r2SCAN run on Sr5Mg2Zn [#55] finished: ρ × λ (worst axis) = 72.2 ×10⁻¹⁶ Ω m²
r2SCAN run on VMn2B4 [#71] finished: ρ × λ (worst axis) = 18.9 ×10⁻¹⁶ Ω m², degree of transport spin polarisation = -6 %
r2SCAN run on ScTi3 [#194] finished: ρ × λ (worst axis) = 17.5 ×10⁻¹⁶ Ω m², degree of transport spin polarisation = 2 %
r2SCAN run on Ba2PtGaAl2 [#99] finished: ρ × λ (worst axis) = 118 ×10⁻¹⁶ Ω m²
r2SCAN run on CaHf2Ni9 [R-3m] finished: ρ × λ (worst axis) = 20.1 ×10⁻¹⁶ Ω m², degree of transport spin polarisation = -6 %
r2SCAN run on CaLa2Ni3Pt6 [#166] finished: ρ × λ (worst axis) = 25.8 ×10⁻¹⁶ Ω m², degree of transport spin polarisation = -8 %
r2SCAN run on ZrNbBi [#139] finished: ρ × λ (worst axis) = 35.9 ×10⁻¹⁶ Ω m²
r2SCAN run on Sr2MgPt3As4 [#115] finished: ρ × λ (worst axis) = 54.2 ×10⁻¹⁶ Ω m²
r2SCAN run on ScZr2Ag [#51] finished: ρ × λ (worst axis) = 26.2 ×10⁻¹⁶ Ω m²
r2SCAN run on VCr3Ni12 [#123] finished: ρ × λ (worst axis) = 19.9 ×10⁻¹⁶ Ω m², degree of transport spin polarisation = 27 %
r2SCAN run on Sc3CuSi2 [#62] finished: ρ × λ (worst axis) = 36.0 ×10⁻¹⁶ Ω m²
r2SCAN run on NiIr3 [#139] finished: ρ × λ (worst axis) = 10.4 ×10⁻¹⁶ Ω m², degree of transport spin polarisation = -6 %
r2SCAN run on ZrFe2Pd8 [C2/m] finished: ρ × λ (worst axis) = 23.9 ×10⁻¹⁶ Ω m², degree of transport spin polarisation = 29 %
r2SCAN run on NiRu2 [Cmcm] finished: ρ × λ (worst axis) = 11.1 ×10⁻¹⁶ Ω m²
r2SCAN run on Pd7AlGe2 [#139] finished: ρ × λ (worst axis) = 19.3 ×10⁻¹⁶ Ω m²
r2SCAN run on MoPt2Ge2Si [#26] finished: ρ × λ (worst axis) = 49.5 ×10⁻¹⁶ Ω m²
r2SCAN run on Ca3Pd2Ge7 [#65] finished: ρ × λ (worst axis) = 34.4 ×10⁻¹⁶ Ω m²
r2SCAN run on YMg4Pd2 [#136] finished: ρ × λ (worst axis) = 16.8 ×10⁻¹⁶ Ω m²
r2SCAN run on CaAu4Al4 [#137] finished: ρ × λ (worst axis) = 31.3 ×10⁻¹⁶ Ω m²
r2SCAN run on Y5Au4Zn [#123] finished: ρ × λ (worst axis) = 21.0 ×10⁻¹⁶ Ω m²
r2SCAN run on La8IrPd2 [#12] finished: ρ × λ (worst axis) = 32.2 ×10⁻¹⁶ Ω m², degree of transport spin polarisation = 9 %
r2SCAN+rVV10 run on BiSc4Te3 [#139] finished: ρ × λ (worst axis) = 22.3 ×10⁻¹⁶ Ω m²
r2SCAN run on Ba2ZnSi [#38] finished: ρ × λ (worst axis) = 330 ×10⁻¹⁶ Ω m²
r2SCAN run on BaY2AgAu2In3 [#38] finished: ρ × λ (worst axis) = 37.2 ×10⁻¹⁶ Ω m²
r2SCAN run on La3MgZn4 [#166] finished: ρ × λ (worst axis) = 22.1 ×10⁻¹⁶ Ω m²
r2SCAN run on YGa4Al [#51] finished: ρ × λ (worst axis) = 15.6 ×10⁻¹⁶ Ω m²
r2SCAN run on Cu4AgZn2 [#71] finished: ρ × λ (worst axis) = 13.3 ×10⁻¹⁶ Ω m²
r2SCAN run on Rh2SbTe3 [Pm] finished: ρ × λ (worst axis) = 29.2 ×10⁻¹⁶ Ω m²
r2SCAN run on MnFe3Al2 [#65] finished: ρ × λ (worst axis) = 18.8 ×10⁻¹⁶ Ω m², degree of transport spin polarisation = 42 %
r2SCAN run on Cr2FeC2 [#63] finished: ρ × λ (worst axis) = 25.0 ×10⁻¹⁶ Ω m²
r2SCAN run on ZrRu4Sn3 [I4/mmm] finished: ρ × λ (worst axis) = 54.1 ×10⁻¹⁶ Ω m²
r2SCAN run on LaIrZnAl [#160] finished: ρ × λ (worst axis) = 35.8 ×10⁻¹⁶ Ω m², degree of transport spin polarisation = -23 %